First-principles data

## kagome CoSn
DFT (r2SCAN) results
thermal pressure at 300 K (a): 3.6 MPa/K
thermal pressure at 300 K (b): 3.6 MPa/K
thermal pressure at 300 K (c): 3.4 MPa/K

## tetragonal YOF in P4/nmm
DFT (r2SCAN) results
thermal pressure at 300 K (a): 5.2 MPa/K
thermal pressure at 300 K (b): 5.2 MPa/K
thermal pressure at 300 K (c): 5.0 MPa/K

## UFe4Al8 in I4/mmm
DFT (r2SCAN) results
thermal pressure at 300 K (a): 3.7 MPa/K
thermal pressure at 300 K (b): 3.7 MPa/K
thermal pressure at 300 K (c): 3.9 MPa/K